Simulation summary

Within r2SCAN, monoclinic TiTaW3 [Cm] is found to have a unscreened plasma energy of free electrons of 4.40 eV, a least unscreened plasma energy over polarisations of 4.25 eV, a lowest plasmon of 23.75 eV, a plasmonic quality −ε1/ε2 at 633 nm of 0.06, a sunlight absorbed by an opaque piece of 36 % and a daylight through a 10 nm film of 20 %.

RbAg2MnCl8 [P-1] was studied in r2SCAN+U+rVV10, where its net magnetic moment equals 0.00 μB per atom.